Calculated properties

Mg2Te3O8 (C2/c)
functional: derived from HSE06, and from the study of self-trapping (r²SCAN, with the carrier's self-interaction removed), with any spin-orbit correction
computed band gap (including any spin-orbit correction) minus the self-trapped electron level depth: 1.71 eV